Q: What does r2SCAN give for ZrRuPtIn (#216)?
A: The CIELAB lightness is 75, the a* coordinate in CIELAB color space is 4, the CIELAB b* is 0.00 and the CIE 1976 a,b chroma is 4.